First-principles data

We ran r²SCAN+rVV10 with HSE06 band edges on orthorhombic CaB₂O₄(001) covered by cubic InAs(110) and found that its valence offset (film less substrate) is 3.10 eV and its conduction offset (film less substrate) is -3.83 eV.
When tetragonal InGaAs₂(100) [zincblende (110)] covered by cubic CdSe(110), lattice match 3 is calculated with r²SCAN+rVV10 with dielectric-dependent hybrid r²SCAN band edges (remark: this method missed its lab check), the valence offset (film less substrate) is -1.23 eV and the conduction offset (film less substrate) is -0.06 eV.
We ran r²SCAN+rVV10 with HSE06 band edges on orthorhombic Si₂CN₄(100) covered by tetragonal GeO₂(100) and found that its valence offset (film less substrate) is -1.85 eV and its conduction offset (film less substrate) is -3.87 eV.
When Pnnm RuSb2(110) on Fd-3m Si(110) is calculated with r²SCAN+rVV10 with HSE06 band edges, the valence offset (film less substrate) is -0.157 eV and the conduction offset (film less substrate) is -0.751 eV.
We ran r²SCAN+rVV10 with HSE06 band edges on cubic Si(100) covered by rhombohedral KErS₂(10-11) (remark: 4f levels left out) and found that its valence offset (film less substrate) is -1.84 eV and its conduction offset (film less substrate) is 0.243 eV.
When tetragonal CdZnTe₂(001) [zincblende (100)] covered by tetragonal HgCdTe₂(001) [zincblende (100)], lattice match 2 is calculated with r²SCAN+rVV10 (remark: not checked against measurements), the valence offset (film less substrate) is 0.13 eV and the conduction offset (film less substrate) is -0.94 eV.
When rhombohedral CaGa₂As₂(10-14) covered by hexagonal PbI₂(0001) [4H polytype] is calculated with r²SCAN+rVV10 with HSE06 band edges, the valence offset (film less substrate) is -3.28 eV and the conduction offset (film less substrate) is -1.49 eV.
We ran r²SCAN+rVV10 with HSE06 band edges on cubic Ge(111) covered by monoclinic PrNbO₄(22-1) (remark: 4f levels left out) and found that its valence offset (film less substrate) is -4.33 eV and its conduction offset (film less substrate) is 0.236 eV.
When cubic PbF₂(110) covered by orthorhombic perovskite BaTiO₃(010) is calculated with r²SCAN+rVV10 with HSE06 band edges, the valence offset (film less substrate) is 1.42 eV.
We ran r²SCAN+rVV10 with HSE06 band edges on rhombohedral RbErS₂(0001) covered by tetragonal SrHCl(001) (remark: 4f levels left out) and found that its valence offset (film less substrate) is -4.58 eV and its conduction offset (film less substrate) is -2.70 eV.
We ran r²SCAN+rVV10 with HSE06 band edges on anosovite-type Ta₃N₅(110) covered by trigonal GeO₂(10-10) and found that its valence offset (film less substrate) is -2.44 eV and its conduction offset (film less substrate) is 0.75 eV.
When rhombohedral RbTbS₂(0001) covered by cubic SrTiO₃(110) is calculated with r²SCAN+rVV10 with HSE06 band edges (remark: 4f levels left out), the valence offset (film less substrate) is -2.88 eV and the conduction offset (film less substrate) is -2.67 eV.